First-principles data

GFN1-xTB (tight binding) run on 21H-SiC [P3m1] finished: effective mass of electrons = 0.69 m₀ [measured: SiC (phase not stated): electron mass 0.6 m_e (mean value)]
HSE06+SOC run on MgSiAsP [Cc], CB electrons finished: maximum PF/τ at 300 K = 5.6 ×10¹⁰ W/(m K² s), maximum PF/τ at 600 K = 20 ×10¹⁰ W/(m K² s), maximum PF/τ at 900 K = 39 ×10¹⁰ W/(m K² s)
DFT (r2SCAN) run on Sr2CeNpN4 [P2/m] finished: Ce 5d electron count per atom (filled states) = 1.7, centroid of the occupied Ce 5d PDOS (E_VBM = 0) = -2.83 eV, Ce 4f electron count per atom (filled states) = 0.9, centroid of the occupied Ce 4f PDOS (E_VBM = 0) = -1.80 eV, Np 6d electron count per atom (filled states) = 1.7, centroid of the occupied Np 6d PDOS (E_VBM = 0) = -2.90 eV
DFT (r2SCAN) run on Sc4Ni2InGe4 [C2/m] finished: nickel electric field gradient (V_zz) = -1.11 ×10²¹ V/m², Ni quadrupolar asymmetry parameter η_Q = 0.21, abs(C_Q) for Ni = 4.34 MHz, highest NQR transition frequency for Ni = 2.19 MHz, indium electric field gradient (V_zz) = -4.40 ×10²¹ V/m², In quadrupolar asymmetry parameter η_Q = 0.97